Task: estimate the HSE06 result for Zn2TiO4 (I-42d).
Answer: net magnetic moment per formula unit 0.00 μB

Q: What does HISS give for CsCrSb2S7 (C2) (remark: another spin order may be lower)?
A: The total magnetic moment per formula unit is 3.00 μB.

Q: What does HSE06 give for Ni8Zn (I4/mmm)?
A: The net magnetic moment is 5.57 μB per formula unit.

Task: estimate the r2SCAN result for tetragonal FeMn2CSn (No. 123) (remark: another spin order may be lower).
Answer: magnetic moment 9.21 μB/formula unit

Task: estimate the PBE result for tetragonal YTiGe (No. 139).
Answer: total magnetic moment per formula unit 1.55 μB

Task: estimate the r2SCAN result for tetragonal Cs2VOF5 (No. 107).
Answer: net moment per formula unit 0.00 μB

Task: estimate the r2SCAN+U result for monoclinic BaCo2Si2O7 (No. 15).
Answer: total magnetic moment 0.00 μB/formula unit

Q: What does r2SCAN+rVV10 give for orthorhombic Li2SiSe3 (No. 36)?
A: The net moment is 0.00 μB per formula unit.

Task: estimate the r2SCAN+U+rVV10 result for NbV2Cl7 (C2/m).
Answer: net moment 0.00 μB/formula unit

Q: What does HSE06 give for orthorhombic perovskite cadmium metastannate?
A: The net moment is 0.00 μB per formula unit.

Task: estimate the r2SCAN+U result for tetragonal MnGaRuO6 (No. 102).
Answer: total spin moment per formula unit 0.02 μB

Q: What does r2SCAN give for hexagonal CaSc5V3 (No. 193)?
A: The magnetic moment per formula unit is 0.00 μB.

Task: estimate the r2SCAN result for orthorhombic Hf6Ge4Si4SbTe (No. 25).
Answer: net magnetic moment 0.00 μB/formula unit

Q: What does r2SCAN+rVV10 give for monoclinic Tb5AsSe5 (No. 12) (remark: 4f moments left out)?
A: The net moment per formula unit is 0.00 μB.

Task: estimate the PBEsol+SOC result for tetragonal AgCo2BO4 (No. 121) (remark: not the ground state).
Answer: total spin moment 5.99 μB/formula unit

Q: What does r2SCAN give for tetragonal La2NiRh3Si4 (No. 115)?
A: The total magnetic moment is 0.00 μB per formula unit.

Task: estimate the r2SCAN result for triclinic BeGeSi29N40 (No. 1).
Answer: magnetic moment 0.00 μB per formula unit

Task: estimate the r2SCAN-L result for orthorhombic Sr4FePtO8 (No. 65) (remark: other calculations of this phase find no net moment).
Answer: net magnetic moment 4.02 μB/formula unit

Task: estimate the PBEsol result for rhombohedral Sc2AsSe (No. 166).
Answer: magnetic moment per formula unit 0.00 μB

Q: What does PBE give for orthorhombic TaNiSi2 (No. 63)?
A: The total spin moment per formula unit is 0.00 μB.

Q: What does r2SCAN give for tetragonal KMgAs (No. 129)?
A: The net magnetic moment per formula unit is 0.00 μB.

Task: estimate the PBE result for trigonal Ba3SrMn4O12 (No. 164) (remark: not the ground state).
Answer: magnetic moment 12.0 μB/formula unit

Task: estimate the r2SCANh result for β-sodium gallate.
Answer: net moment per formula unit 0.00 μB

Q: What does r2SCAN give for cubic Mn3S4 (No. 227) (remark: not the ground state)?
A: The net magnetic moment is 13.00 μB per formula unit.